Computed values

| formula | space group | theory | mean Bader charge on barium atoms [e] | mean Bader charge on magnesium atoms [e] | mean Bader charge on zinc atoms [e] |
|---|---|---|---|---|---|
| Ba₂Mg₆Zn₃ | P6̄2m, No. 189 | DFT-r2SCAN | 1.15 | 0.71 | -2.18 |